DFT results

r2SCAN+rVV10 gives chromium aluminum carbide (0001) on top of Pd5B2(100) a work of separation of 4.43 J/m², a shortest distance across of 2.48 Å and a contact potential of -0.38 eV.
r2SCAN+rVV10 predicts that V(110) on Sr2TiO4(001) (K2NiF4 structure) (remark: this method failed a lab check: a work of adhesion's change between two substrates) has a work of separation of 1.64 J/m², a work of adhesion (at most twice the metal's surface energy) of 1.64 J/m² and a contact angle of 116 degrees.
r2SCAN+rVV10 predicts that dimolybdenum carbide (101) covered by strontium(001) has a work of separation of 1.87 J/m², a work of adhesion (at most twice the metal's surface energy) of 0.837 J/m², a contact angle of 0 degrees and a spacing of 1.99 Å.
r2SCAN+rVV10 gives P4/nmm NdSF(001) on Fd-3m Si(100) a work of separation of 1.09 J/m², a shortest distance across of 2.32 Å and an interface dipole of -0.425 eV.
r2SCAN+rVV10 gives strontium oxide (100) on top of tellurium(10-10), lattice match 2 a work of separation of 0.442 J/m², a shortest distance across of 2.24 Å and an interface dipole of -1.29 eV.
r2SCAN+rVV10 gives copper germanium selenide (010) on top of boron phosphide (110) a work of separation of 1.27 J/m², a shortest distance across of 2.04 Å and an interface dipole of -0.51 eV.
r2SCAN+rVV10 gives niobium diselenide (0001) on top of silicon carbide (110) (F-43m) (remark: this method failed a lab check: work of separation) a work of separation of 0.676 J/m².
r2SCAN+rVV10 predicts that platinum(111) on top of HgIn(01-12) has a work of separation of 2.96 J/m², a shortest distance across of 2.66 Å and a contact potential of 1.80 eV.
r2SCAN+rVV10 predicts that LaRh(010) on top of SrNb4O6(001) has a work of separation of 2.76 J/m², a shortest distance across of 2.70 Å and a contact potential of -0.0824 eV.
r2SCAN+rVV10 gives A15 tungsten(100) on top of Hf3Ge2(100) a work of separation of 4.75 J/m², a shortest distance across of 2.52 Å and a contact potential of 1.65 eV.
r2SCAN+rVV10 gives P63/mmc WSe2(0001) on Fdd2 PtF4(110) a work of separation of 0.396 J/m², a shortest distance across of 2.78 Å and an interface dipole of -3.59 eV.
r2SCAN+rVV10 predicts that copper diselenide (010) on top of HgCdO2(010) (remark: this method failed a lab check: work of separation) has a work of separation of 0.65 J/m².